formula  space group  theory  result
Ag4 Au1 Cu1 N2 Te8  P-4, tetragonal  HSE06  unit cell volume (Z = 1) 419.1 Å³
Al1 Au1 S1 Se1  Pm, monoclinic  vdW-DF-cx  unit cell volume 181.8 Å³; number of atoms in the cell 8; volume per atom 22.73 Å³
Cu2 S2 Si1 Te1  Imm2, orthorhombic  r2SCAN  unit cell volume (12 atoms) 241.4 Å³
Al6 Cr1 Fe1 Hf4  P-3m1, trigonal  r2SCAN  unit cell volume (Z = 1) 201.6 Å³
Li5 O1 P1  F-43m, cubic  MACE-MPA-0 (machine-learned potential)  unit cell volume (Z = 4) 425.4 Å³; volume per atom 15.19 Å³
Al4 N1 P3  P-43m, cubic  GFN1-xTB (tight binding)  unit cell volume (Z = 1) 153.4 Å³
Ce5 P4 S1  Immm, orthorhombic  PBEsol  unit cell volume 461.9 Å³; number of formula units Z 2
Sr2LaCoO5  Pna21  HSE06  unit cell volume (Z = 4) 543.6 Å³
CsCoF4  Pmma  r²SCAN+U  unit cell volume (12 atoms) 194.8 Å³
B2PN  Pmc21  GFN1-xTB (tight binding)  unit cell volume (Z = 2) 70.36 Å³
As4 O7  P-1, triclinic  rVV10  unit cell volume 290.6 Å³; number of formula units Z 2
BaWSe4  I41/amd  r2SCAN  unit cell volume 877.4 Å³; number of atoms in the cell 24; volume per atom 36.56 Å³
B3 C1 Ti2 Zr4  C2, monoclinic  HSE06  unit cell volume (20 atoms) 304.9 Å³
B1 Na1 O4 Si1  Cc, monoclinic  r2SCAN  unit cell volume 288.7 Å³; number of atoms in the cell 28
Ca1 Nb1 Rh2  P4/mmm, tetragonal  rVV10  unit cell volume 74.94 Å³; number of formula units Z 1
Mg1 O2 Zn1  P3m1, trigonal  PBEsol  unit cell volume 47.42 Å³; number of formula units Z 1